Computed values

- NbOF3 in Aem2, at 300 K: r2SCAN+rVV10 median speed of the phonons responsible for heat conduction along the easiest heat-flow direction 3.0 km/s, median lifetime of heat-carrying phonons along the direction of highest thermal conductivity 1.4 ps
- Ca2Cu2HfS5 in C2/m, at 300 K: r2SCAN median group speed of heat-carrying modes in the direction of poorest heat conduction 1.5 km/s, median τph (heat carriers, lowest-κ direction) 8.3 ps